Zr3Ni7P4 [C2/m]
functional: r2SCAN
cell volume V (Z = 2): 358.1 Å³

Sc3As2S [Immm]
functional: r2SCAN+rVV10
unit cell volume: 232.9 Å³
number of formula units Z: 2
volume per atom: 19.41 Å³